First-principles data

According to DFT-HSE06, vanadium(III) fluoride (Pm-3m) has a total spin moment per formula unit of 2.0 μB.
At the DFT-r2SCAN level, Hf6Ti5N12 (R-3m) shows a total spin moment per formula unit of 0.00 μB.
According to DFT-r2SCAN, Mg2Ti3 (Cmcm) (remark: the magnetic order is undecided) has a total spin moment per formula unit of 0.00 μB.
At the DFT-r2SCAN level, FeMn (Pm-3m) (remark: other calculations of this phase find no net moment) shows a total spin moment per formula unit of 3.03 μB.
According to DFT-HSE06, EuSrO2 (P2/m) (remark: another spin order may be lower) has a total spin moment per formula unit of 7.0 μB.
According to r2SCAN+U, perovskite CeRhO3 has a total spin moment per formula unit of 1.0 μB.
According to r2SCAN+U, CuVF7 (P-1) has a total spin moment per formula unit of 0.00 μB.
At the r2SCAN+rVV10 level, CsLa2CuSe4 (Cmcm) shows a total spin moment per formula unit of 0.00 μB.
According to DFT-r2SCAN, infinite-layer PrNiO2 (remark: another spin order may be lower) has a total spin moment per formula unit of 2.96 μB.
According to rev-vdW-DF2, silicon telluride (R-3m) has a total spin moment per formula unit of 0.00 μB.
At the DFT-r2SCAN level, NaMnVO5 (Pmn21) (remark: another spin order may be lower) shows a total spin moment per formula unit of 3.00 μB.
According to DFT-r2SCAN, Eu2NiBeSi2 (P-6m2) has a total spin moment per formula unit of 0.00 μB.
At the r2SCAN+rVV10 level, IrSbS (Pca21) shows a total spin moment per formula unit of 0.00 μB.
At the DFT-r2SCAN level, La2RuAlO6 (R-3) (remark: other calculations of this phase find no net moment) shows a total spin moment per formula unit of 1.0 μB.
According to DFT-r2SCAN, ScNiAs (R3m) has a total spin moment per formula unit of 0.00 μB.
At the r2SCAN+U level, K2CrSnF6 (I4/mmm) shows a total spin moment per formula unit of 0.00 μB.
At the DFT-r2SCAN level, Li3Ag7Sn2 (Fmmm) shows a total spin moment per formula unit of 0.00 μB.
At the DFT-r2SCAN level, NiAs-type magnesium telluride (P63/mmc) shows a total spin moment per formula unit of 0.00 μB.
At the r2SCAN+rVV10 level, Mg3ZnSe4 (I-42m) shows a total spin moment per formula unit of 0.00 μB.
At the DFT-r2SCAN level, CdNpTiO6 (P-31c) shows a total spin moment per formula unit of 1.00 μB.
At the r2SCAN+rVV10 level, K2UZr2Te6 (C2/m) shows a total spin moment per formula unit of 0.00 μB.
According to r2SCAN+U, SrMn(CO3)2 (R-3c) has a total spin moment per formula unit of 0.00 μB.
According to DFT (LDA), Mn2Ir (Fd-3m) (remark: another spin order may be lower) has a total spin moment per formula unit of 1.44 μB.
At the DFT-HSE06 level, Ba2LaTaO6 (P21/c) shows a total spin moment per formula unit of 0.00 μB.
At the DFT-r2SCAN level, wurtzite magnesium sulfide shows a total spin moment per formula unit of 0.00 μB.
According to rev-vdW-DF2+U+SOC, Pu2SOBr2 (P-4m2) (remark: another spin order may be lower) has a total spin moment per formula unit of 9.27 μB.
According to DFT-r2SCAN, Y3Ni2Zn2Si4 (C2/m) has a total spin moment per formula unit of 0.00 μB.
According to DFT-r2SCAN, Mn2Ni3Zn (P-3m1) (remark: another spin order may be lower) has a total spin moment per formula unit of 9.74 μB.
At the r2SCAN+U level, Co8OsO4(SO4)7 (Cmm2) (remark: the magnetic order is undecided) shows a total spin moment per formula unit of 10.00 μB.
According to DFT-r2SCAN, Y2Ga3Ge (Pmm2) has a total spin moment per formula unit of 0.00 μB.
At the DFT-r2SCAN level, Cr4Ru (I4/m) shows a total spin moment per formula unit of 0.00 μB.
At the DFT-r2SCAN level, Fr3RhF7 (P4/mbm) shows a total spin moment per formula unit of 1.00 μB.